First-principles data

HSE06 hybrid DFT run on CaAg2(CO3)2 in P-3 finished: computed Eg^dir = 4.82 eV, computed band gap including spin-orbit coupling = 3.92 eV
DFT (PBEsol) run on La2SiO5 in C2/c, -3% biaxial strain in the (001) plane finished: lowest q = 0 optical phonon frequency ν_opt (minus sign if imaginary) = 21.41 cm⁻¹, orientationally averaged electronic relative permittivity εr,∞ = 3.699, directionally averaged long-wavelength refractive index = 1.923; vs measured: unstrained La2SiO5 (P21/c): refractive index 1.875 (at 589 nm, greatest principal value)
r2SCAN+SOC run on Ca4LuO(BO3)3 in Cm, electrons finished: maximum power factor divided by relaxation time at room temperature = 3.3 ×10¹⁰ W/(m K² s), maximum power factor divided by relaxation time at 600 K = 8.9 ×10¹⁰ W/(m K² s), maximum power factor divided by relaxation time at 900 K = 15 ×10¹⁰ W/(m K² s)
r2SCAN+SOC run on K2AgSb in Cmcm, orthorhombic, CB electrons finished: Seebeck coefficient (1e+18 cm⁻³ doping, 600 K) = -504 μV K⁻¹, Seebeck coefficient (1e+19 cm⁻³ doping, 600 K) = -309 μV K⁻¹, Seebeck coefficient (1e+20 cm⁻³ doping, 600 K) = -139 μV K⁻¹, Seebeck coefficient (1e+21 cm⁻³ doping, 600 K) = -82 μV K⁻¹